Computed values

Q: What does rigid-ion Morse (force field) give for Sr2ZrTiO6 in No. 123?
A: The cell volume V is 132.1 Å³ and the number of atoms in the cell is 10.